GaIr₃V₂ (P4/mmm) | PBEsol+DMFT | electronic heat capacity coefficient γ: 13.836 mJ/(mol K²)
Ti₃Se₄ (C2/m), -0.75% uniaxial strain along [001] | PBEsol+DMFT | electronic heat capacity coefficient γ: 26.299 mJ/(mol K²)